DFT results

| crystal | space group | functional | remark | net magnetic moment [μB per formula unit] |
|---|---|---|---|---|
| tetragonal Mn₃Ge | #139 | r2SCAN | - | 1.17 |
| HgCd4Ga2Se8 | I-4m2 | r2SCAN+rVV10 | - | 0.00 |
| Sn3As2Te2S4 | R-3m | r2SCAN+rVV10 | - | 0.00 |
| Be₁₈Al₃CrO₂₄ | #162 | r2SCAN+U | the magnetic order is undecided | 3.00 |